First-principles data

Task: estimate the r²SCAN result for cubic potassium fluoride (KF) [Fm-3m].
Answer: nearest neighbours (K–F) 2.66 Å

Q: What does r²SCAN give for orthorhombic Zr5CoAu2 [Pbam]?
A: The nearest neighbours (Zr–Co) is 2.50 Å and the nearest neighbours (Zr–Au) is 2.80 Å.

Q: What does r²SCAN give for cubic Ca2PdPt [Fm-3m]?
A: The nearest neighbours (Ca–Pd) is 3.01 Å and the nearest neighbours (Ca–Pt) is 3.01 Å.

Q: What does r²SCAN+rVV10 give for orthorhombic GaSBr [Pmn2_1]?
A: The nearest neighbours (Ga–Br) is 2.28 Å and the nearest neighbours (Ga–S) is 2.31 Å.

Q: What does r²SCAN give for monoclinic Li2CaThS4 [P2/m]?
A: The nearest neighbours (Li–S) is 2.68 Å, the nearest neighbours (Th–S) is 2.74 Å and the nearest neighbours (Ca–S) is 2.82 Å.

Task: estimate the r²SCAN result for Pa3Pu2O9 [I-4m2].
Answer: nearest neighbours (Pa–O) 2.26 Å and nearest neighbours (Pu–O) 2.38 Å

Task: estimate the r²SCAN+rVV10 result for triclinic C13H13BrO4S [P-1].
Answer: nearest neighbours (C–H) 1.08 Å, nearest neighbours (C–O) 1.21 Å, nearest neighbours (C–C) 1.36 Å, nearest neighbours (O–S) 1.51 Å and nearest neighbours (C–Br) 1.91 Å

Task: estimate the r²SCAN result for trigonal Rb2Ti(PO4)2 [P-3].
Answer: nearest neighbours (P–O) 1.52 Å, nearest neighbours (Ti–O) 1.95 Å and nearest neighbours (Rb–O) 2.83 Å

Task: estimate the r²SCAN result for hexagonal V4SiC3 [P6_3/mmc].
Answer: nearest neighbours (V–C) 2.00 Å and nearest neighbours (V–Si) 2.57 Å

Q: What does r²SCAN+U+rVV10 give for orthorhombic K2VBr4 [Cmmm]?
A: The nearest neighbours (V–Br) is 2.68 Å and the nearest neighbours (K–Br) is 3.21 Å.

Q: What does r²SCAN+rVV10 give for monoclinic Rb3Ca2PaTe6 [C2/m]?
A: The nearest neighbours (Pa–Te) is 3.02 Å, the nearest neighbours (Ca–Te) is 3.19 Å and the nearest neighbours (Rb–Te) is 3.59 Å.

Task: estimate the r²SCAN result for monoclinic Th2NpN5 [C2/c].
Answer: nearest neighbours (Np–N) 1.95 Å and nearest neighbours (Th–N) 2.30 Å

Task: estimate the r²SCAN result for monoclinic NaNpN2 [C2/m].
Answer: nearest neighbours (Np–N) 1.98 Å and nearest neighbours (Na–N) 2.60 Å

Task: estimate the r²SCAN result for tetragonal Cs2RbGa9 [I-4m2].
Answer: nearest neighbours (Ga–Ga) 2.45 Å, nearest neighbours (Rb–Ga) 3.63 Å and nearest neighbours (Cs–Cs) 3.71 Å

Q: What does r²SCAN give for trigonal HfTa3Cr8 [P3m1]?
A: The nearest neighbours (Cr–Cr) is 2.41 Å, the nearest neighbours (Ta–Cr) is 2.83 Å and the nearest neighbours (Hf–Cr) is 2.87 Å.

Task: estimate the r²SCAN result for orthorhombic Sr2CaAu [Pnma].
Answer: nearest neighbours (Ca–Au) 2.97 Å and nearest neighbours (Sr–Au) 3.24 Å

Task: estimate the r²SCAN result for LaPd5P [P4/mmm].
Answer: nearest neighbours (Pd–P) 2.47 Å and nearest neighbours (La–Pd) 2.89 Å

Task: estimate the r²SCAN result for Ca12Zn5In [Immm].
Answer: nearest neighbours (Zn–Zn) 2.56 Å, nearest neighbours (Ca–Zn) 3.06 Å and nearest neighbours (Ca–In) 3.42 Å

Task: estimate the r²SCAN+rVV10 result for trigonal UZr2Se6 [P-31m].
Answer: nearest neighbours (Zr–Se) 2.70 Å and nearest neighbours (U–Se) 2.81 Å

Task: estimate the r²SCAN result for trigonal AgGaAl [P3m1].
Answer: nearest neighbours (Ag–Al) 2.72 Å and nearest neighbours (Ga–Al) 2.75 Å

Q: What does r²SCAN+rVV10 give for orthorhombic C6H4CuN4O2 [P2_12_12_1]?
A: The nearest neighbours (C–H) is 1.08 Å, the nearest neighbours (N–N) is 1.15 Å, the nearest neighbours (C–O) is 1.26 Å, the nearest neighbours (C–N) is 1.34 Å, the nearest neighbours (C–C) is 1.39 Å and the nearest neighbours (Cu–O) is 1.95 Å.

Q: What does r²SCAN give for CuGe2As3 [Imm2]?
A: The nearest neighbours (Cu–As) is 2.34 Å and the nearest neighbours (Ge–As) is 2.42 Å.

Q: What does r²SCAN+rVV10 give for Ac2RhCl [R-3m]?
A: The nearest neighbours (Ac–Rh) is 2.95 Å and the nearest neighbours (Ac–Cl) is 3.39 Å.

Task: estimate the r²SCAN result for trigonal Rh3Zn2Ge [P-3m1].
Answer: nearest neighbours (Rh–Ge) 2.56 Å and nearest neighbours (Rh–Zn) 2.56 Å

Q: What does r²SCAN give for LaMoMnSi2 [I-4m2]?
A: The nearest neighbours (Mn–Si) is 2.52 Å, the nearest neighbours (Mo–Si) is 2.52 Å and the nearest neighbours (La–Si) is 3.18 Å.

Task: estimate the r²SCAN result for NdZnSbO [P4/nmm].
Answer: nearest neighbours (Nd–O) 2.37 Å and nearest neighbours (Zn–Sb) 2.71 Å

Q: What does r²SCAN+rVV10 give for C16H30Al2N2O2 [P-1]?
A: The nearest neighbours (H–C) is 1.08 Å, the nearest neighbours (C–O) is 1.30 Å, the nearest neighbours (N–C) is 1.32 Å and the nearest neighbours (Al–O) is 1.81 Å.

Task: estimate the r²SCAN result for cubic MgNiPdIn [F-43m].
Answer: nearest neighbours (Mg–Ni) 2.72 Å, nearest neighbours (Mg–Pd) 2.72 Å and nearest neighbours (Ni–In) 2.72 Å

Task: estimate the r²SCAN+rVV10 result for monoclinic Y2NBr3 [C2/m].
Answer: nearest neighbours (Y–N) 2.23 Å and nearest neighbours (Y–Br) 2.88 Å

Q: What does r²SCAN give for Rh2Zn [Cm]?
A: The nearest neighbours (Rh–Zn) is 2.61 Å and the nearest neighbours (Rh–Rh) is 2.62 Å.

Task: estimate the r²SCAN+rVV10 result for triclinic C12H12ClFN2O3 [P-1].
Answer: nearest neighbours (C–Cl) 1.78 Å

Task: estimate the r²SCAN result for cubic Mg6SiO8 [Fm-3m].
Answer: nearest neighbours (Si–O) 1.82 Å and nearest neighbours (Mg–O) 2.08 Å